* tetragonal Li2HgInF8 (space group I-4m2, tetragonal): HSE06 calculated minimum vertical gap between the valence and conduction bands 1.98 eV, calculated Eg (with SOC) 1.96 eV